Computed values

compound, space group, case, theory, result, experiment
Cd5S4Se, R3m, "F_Se defect, Δμ at the growth limit of lowest defect ΔHf", r2SCAN+rVV10 with HSE06 band edges, formation energy at the VBM for charge state +1 -0.40 eV; formation energy at the VBM for charge state -1 2.68 eV, -
chalcopyrite zinc germanium phosphide, -, -, r2SCAN, theoretical density 4.17 g cm⁻³; energy above the convex hull of competing phases -40 meV per atom; E_coh per atom 3.32 eV/atom, density 4.17 g/cm³ (chalcopyrite)
CeSi2, I41/amd, -, r2SCAN, density of states at the Fermi level 0.71 per eV per atom, -
Al9Ir2La, I41/amd, -, r2SCAN, bulk modulus B0 122 GPa, -